1. hexagonal Ge2Ir2LiSn (space group P63/mmc): Meep, on r2SCAN dense-line contrast of the mask 94.7 %, best focus (BF) difference between two pitches on the photomask 6.1 nm